Computed values

1. Rb2Cs2Zn4As3P (Cm): HLE16 hole mass (harmonic mean over directions) 0.203 m_e
2. Pd₂SbSr (R3̄m): r²SCAN formation energy -0.80 eV per atom
3. F₂MgMn₂O₈P₂ (P1): HSE calculated least direct gap 3.21 eV
4. Ir₃PtSc₂Si₄ (P4̄m2): r²SCAN resistivity times mean free path along worst axis 49.5 ×10⁻¹⁶ Ω m²